DFT results

trigonal BaCaSn2Ge2 (P-3m1, #164) by r2SCAN => net moment 0.00 μB/formula unit